compound, space group, functional, result
rhombohedral MgAl2TiO6 (magnesium aluminum titanium oxide), R3, DFT-r2SCAN, "volume of the unit cell (hexagonal axes, Z = 3) 279.3 Å³"
orthorhombic Ga2AlSb3 (gallium aluminum antimonide), Imm2, DFT-PBE, unit-cell volume 359.4 Å³; number of formula units Z 2
tetragonal tungsten digermanide (WGe2), I4/mmm, DFT-r2SCAN, unit cell volume 90.39 Å³; number of atoms in the cell 6
Zr2Cu, I4/mmm, DFT-PBE, unit cell volume 116.9 Å³; number of formula units Z 2
monoclinic intermetallic Ca8Ir2Zn, Cm, DFT-r2SCAN, unit cell volume (22 atoms) 657.1 Å³
anatase-type ZrO2, I41/amd, PET-OMat-S (machine-learned potential), volume of the unit cell 175.1 Å³; number of formula units Z 4
rhombohedral LaNiAl4Ge2 (lanthanum nickel aluminum germanide), R-3m, MACE-MPA-0 (machine-learned potential), volume of the conventional unit cell (hexagonal axes) 475.2 Å³; number of atoms in the cell 24
triclinic AgZnGaTe3 (silver zinc gallium telluride), P1, DFT (LDA), unit cell volume 172.5 Å³; number of atoms in the cell 6